Computed values

At the r2SCAN+rVV10 level, MoNb2Te4 [No. 11] shows a unit cell volume of 357.3 Å³, a number of formula units Z of 2 and a volume per atom of 25.52 Å³.